DFT results

DFT-PBEsol predicts that Pd₉SnPb₂ (P-3m1, #164) has a unit cell volume of 194.5 Å³ and a number of atoms in the cell of 12.
DFT (r2SCAN) predicts that ScTi4C4O (I4/mmm) has a unit cell volume (20 atoms) of 208.2 Å³ and a volume per atom of 10.41 Å³.
hybrid DFT (HSE06) gives In6TeO12 (R-3) a unit cell volume (hexagonal axes, Z = 3) of 698.2 Å³.
r2SCAN+D3(BJ) predicts that vanadium disulfide (VS₂) (P6₃mc, #186) has a unit cell volume of 102.2 Å³ and a number of atoms in the cell of 6.
DFT (r2SCAN) gives Na2Ga2O(BO3)2 (P312) a unit cell volume (13 atoms) of 159.5 Å³.
hybrid DFT (HSE06) predicts that SrAgGaGe₂ (I-4m2, #119) has a unit cell volume of 219.0 Å³ and a number of atoms in the cell of 10.
DFT-PBEsol gives NbMnAs (P-62m, #189) (remark: not the ground state) a unit cell volume of 126.5 Å³, a number of formula units Z of 3 and a volume per atom of 14.05 Å³.
r2SCAN+rVV10 predicts that AgMgInTe₃ (C222₁, #20) has a unit cell volume (24 atoms) of 801.4 Å³.